DFT results

Pt$_2$HfS$_5$Se (#156)
functional: LDA
electron effective mass m*: 0.44 m_0

Bi2Ge2Te5 (R3m), at 300 K
functional: r²SCAN+rVV10
single-grain lattice thermal conductivity κ$_l$ (a axis, 100 nm grain): 1.6 W/mK
b-axis κ$_{ph}$ within one 100 nm crystallite: 1.6 W/mK
lattice thermal conductivity κ$_L$ of an individual 100 nm crystallite along the c axis: 0.23 W/mK

Ta$_3$TiC (#6)
functional: r²SCAN
net spin moment: 0.0 μB/atom

Ga7NAs6 (R3m)
functional: PET-OMat-S (machine-learned potential)
bulk modulus K: 62 GPa

ordered Hf$_{0.75}$Zr$_{0.25}$Ir$_3$ (#123), 193Ir Mössbauer resonance
functional: r²SCAN
mean IS (vs. metallic Ir): 0.56 mm/s

C$_{24}$H$_{38}$Si$_2$ (#2)
functional: r²SCAN+rVV10
calculated band gap E$_g$: 3.0 eV

YZr$_5$Si$_5$O$_{24}$P (#21)
functional: r²SCAN
energy separation ΔE to the next valence band: 0.08 eV

AlPd$_2$La$_2$ (#127)
functional: r²SCAN
average volume per atom: 24 Å³ per atom